Cu₃SeS (R3)
functional: HSE06 hybrid DFT
unit cell volume (hexagonal axes): 243.4 Å³
number of formula units Z: 3
volume per atom: 16.23 Å³

Al₂Ca (R-3m)
functional: PBEsol+D3
remark: doubtful: it relaxed to a cell whose proportions differ from the given one's by over 8%
cell volume (hexagonal axes): 201.4 Å³
number of atoms in the cell: 9
volume per atom: 22.38 Å³

VTaS₅ (I4mm)
functional: GGA-PBEsol
cell volume V (Z = 2): 432.8 Å³

Cu₃CaSi₂ (P6₃/mmc)
functional: GGA-PBEsol
unit cell volume: 186.1 Å³
number of formula units Z: 2
volume per atom: 15.51 Å³

Pd₂Si (P4/nmm)
functional: r2SCAN meta-GGA
cell volume (6 atoms): 87.60 Å³

ordered Ba₀.₅Sr₀.₅TiO₃ (P4/mmm)
functional: GGA-PBE
unit cell volume (10 atoms): 126.8 Å³

Na6Si3OS8 (P21/c)
functional: SCAN
unit-cell volume (72 atoms): 1550 Å³

PbGeO₂ (P4/nmm)
functional: DFT-LDA
cell volume V: 129.0 Å³
number of atoms in the cell: 8